Calculated properties

Compound; Symmetry; Functional; Result
Y4Ir7Ge6; Im-3m; PBEsol; "unit cell volume 572.5 Å³; number of atoms in the cell 34"
YOI; P4/nmm; SevenNet-l3i5+D3(BJ) (machine-learned potential); "unit cell volume 140.3 Å³; number of atoms in the cell 6; volume per atom 23.38 Å³"
SrCuMgGaSe4; I-4; r²SCAN; "unit cell volume 388.2 Å³; number of formula units Z 2"
CsKMg2SbAs; Imm2; HSE06; "unit cell volume 784.5 Å³; number of formula units Z 4; volume per atom 32.69 Å³"
Au3Ge; Imm2; PBEsol; "unit cell volume 141.0 Å³; number of atoms in the cell 8"
GeSi8; P21; r²SCAN+rVV10; unit cell volume (36 atoms) 738.7 Å³
Nb2MoSn; P42/mmc; r²SCAN; unit cell volume (Z = 2) 142.6 Å³
TiSiC2; P-4m2; PBE; "unit cell volume 47.52 Å³; number of atoms in the cell 4; volume per atom 11.88 Å³"